1. Al₃CoY₂ [R3̄m, #166]: DFT (r2SCAN) ⟨q_Bader⟩(Y) 1.44 e, ⟨q_Bader⟩(Co) -1.27 e, ⟨q_Bader⟩(Al) -0.54 e
2. CuLaSb₂ [P4/nmm, #129]: r2SCAN+rVV10 ⟨q_Bader⟩(La) 1.50 e, ⟨q_Bader⟩(Cu) -0.09 e, ⟨q_Bader⟩(Sb) -0.71 e
3. La3NiGaS7 [P63]: DFT (r2SCAN) ⟨q_Bader⟩(La) 1.96 e, ⟨q_Bader⟩(Ni) 0.83 e, ⟨q_Bader⟩(Ga) 1.31 e, ⟨q_Bader⟩(S) -1.15 e
4. NaB₄O₈H₅F₂ [P1̄, #2]: DFT (r2SCAN) ⟨q_Bader⟩(Na) 0.92 e, ⟨q_Bader⟩(H) 0.65 e, ⟨q_Bader⟩(B) 2.44 e, ⟨q_Bader⟩(O) -1.52 e, ⟨q_Bader⟩(F) -0.87 e